First-principles data

C$_3$H$_5$NO$_3$ (P2$_1$/c, no. 14)
functional: r²SCAN+rVV10
electron effective mass at 4° from [101]: 3.4 mₑ
b-axis electron effective mass: 3.5 mₑ
electron effective mass along [10$\bar{1}$]: 8.3 mₑ